Computed values

| Crystal | Symmetry | Theory | Result |
|---|---|---|---|
| Mn3Ga2Cl8 | C2/m | r2SCAN+U+rVV10 | volume of the unit cell (26 atoms) 669.8 Å³ |
| Cs2SiSe3 | C2/m | r2SCAN | volume of the unit cell 907.7 Å³; number of formula units Z 4 |